DFT results

[DFT-r2SCAN] rhombohedral germylpotassium in R3m, No. 160: unit cell volume (hexagonal axes) = 280.8 Å³, number of formula units Z = 3
[DFT-PBEsol] monoclinic HfZrB in P2/m, No. 10: unit cell volume = 193.8 Å³, number of formula units Z = 4
[DFT-PBEsol] monoclinic HfTaIr₂ in Pm, No. 6: cell volume V = 67.13 Å³, number of formula units Z = 1, volume per atom = 16.78 Å³
[DFT-r2SCAN] tetragonal Mn₂TaAl in P4/mmm, No. 123: unit cell volume (Z = 1) = 57.96 Å³, volume per atom = 14.49 Å³